Simulation summary

[MACE-MPA-0 (machine-learned potential)] Ta2VC3 [Immm]: unit-cell volume (12 atoms) = 126.8 Å³
[r²SCAN+rVV10] Mg6NiTe2 [P-62m]: cell volume V (Z = 1) = 197.7 Å³
[HSE] SrPd2SiP [I4mm]: unit cell volume (10 atoms) = 178.6 Å³, volume per atom = 17.86 Å³
[HSE] KAgZnF4 [I4mm, no. 107]: conventional cell volume (14 atoms) = 208.5 Å³, volume per atom = 14.89 Å³
[r²SCAN+rVV10] ThZrTe6 [Pm]: unit cell volume = 263.3 Å³, number of formula units Z = 1, volume per atom = 32.91 Å³
[HSE] Hg2Nb2O7 [Fd-3m, no. 227]: unit cell volume (88 atoms) = 1142 Å³, volume per atom = 12.98 Å³
[r²SCAN] Na2Zn3As2Te [P63mc, no. 186]: unit cell volume = 368.0 Å³, number of formula units Z = 2
[r²SCAN+rVV10] Rb2LiPa2Se6 [C2/m]: volume of the conventional unit cell = 713.7 Å³, number of formula units Z = 2
[HSE] Na2InBi [Cmcm, no. 63]: unit cell volume (Z = 4) = 472.8 Å³
[HSE] MgPb2SnSe4 [C2/m]: unit cell volume (Z = 2) = 427.1 Å³
[r²SCAN] orthorhombic LaYO3 [Pnma, no. 62]: volume of the unit cell = 305.4 Å³, number of atoms in the cell = 20
[LDA] SiC3O8 [C2, no. 5]: volume of the unit cell (24 atoms) = 199.8 Å³, volume per atom = 8.323 Å³